Computed values

r²SCAN run on Zr3Pt5 (P4/mmm) finished: orbital-resolved DOS at E_F for Zr 4d (eV⁻¹ per Zr atom) = 0.47, orbital-resolved DOS at E_F for Pt 5d (eV⁻¹ per Pt atom) = 0.15
r²SCAN run on Ba12Pd6Au (Im-3) finished: magnetization M = 0.14 Bohr magnetons per atom
r2SCAN+rVV10 with HSE06 band edges run on Ru7B3(11-20)/InBr(110) Schottky contact (remark: this method failed a lab check: a barrier's change between two metals on one substrate) finished: electron barrier height = 1.06 eV, hole barrier height = 0.25 eV
an estimate of Ce³⁺'s light (r2SCAN+U ΔSCF and a learned potential's force constants, scaled to measurement) run on Y2Si2O7 (Pnma) finished: estimated Ce³⁺ 5d→4f emission energy = 3.43 eV
LDA+SOC run on CsCuC2 (P4/mmm), constrained to the RbCuC2 lattice finished: min. optical phonon freq. at Γ (imag. as negative) = -33.25 cm⁻¹
r²SCAN run on CuAgZn4 (P4/mmm) finished: 11 component of the elastic stiffness tensor in Voigt notation = 131 GPa, 12 component of the elastic stiffness tensor in Voigt notation = 97.9 GPa, 13 component of the elastic stiffness tensor in Voigt notation = 110 GPa, 33 component of the elastic stiffness tensor in Voigt notation = 110 GPa, 44 component of the elastic stiffness tensor in Voigt notation = 78.9 GPa, 66 component of the elastic stiffness tensor in Voigt notation = 75.5 GPa
r²SCAN run on MnAl0.75Mg0.25Ge (P4/nmm), disordered solid solution finished: mixing energy = 37.2 meV per atom, interaction parameter Ω = 0.595 eV per shared site, net magnetic spin moment μ_spin = 0.75 Bohr magnetons per atom, D_calc = 5.66 g/cm3, relative excess volume V^E/V_Vegard = -2.8 %
r2SCAN + SOC run on K2P3 (Fmmm) (remark: The undoped crystal's own electrons and holes change the coefficient by 10 μV/K or more up to 10¹⁸ per cm³ at 900 K, and the second set's often at heavier doping and lower temperature too. Those values hang on the gap, and on giving electrons and holes the same relaxation time. r2SCAN usually makes a gap too narrow. HSE06 gives these bands a gap of 1.28 eV) finished: undoped electrical conductivity over relaxation time at 600 K = 0.00068 ×10¹⁸ per Ω m s, undoped electrical conductivity over relaxation time at 900 K = 0.023 ×10¹⁸ per Ω m s
r2SCAN+rVV10 run on Cd(0001) on a FeSi-structured RhSi(001) substrate finished: work of separation = 1.58 J m-2, metal–substrate work of adhesion W_a (not exceeding 2σ_metal) = 0.92 J m-2, contact angle (CA) = 0 deg, separation between the metal and substrate slabs = 2.29 Å
r2SCAN+rVV10 run on NaCuThTe3 (Cmcm) finished: centre of gravity of the occupied Te 5s states with respect to the top of the valence band = -10.58 eV, Te 5p orbital occupancy per atom = 4.6, centre of gravity of the occupied Te 5p states with respect to the top of the valence band = -2.18 eV
PET-OMat-S (machine-learned potential) run on Na2YAuI5Br (P1) (remark: without LO-TO splitting) finished: highest Γ-point phonon frequency = 184 cm⁻¹
r²SCAN run on Ba3GeO5 (P-43m) finished: energy above hull (E_hull) = 73 meV per atom, E_coh = 5.35 eV/atom, D_calc = 5.43 g/cm3; vs measured: Ba3GeO5 (tetragonal): density = 5.79 g/cm³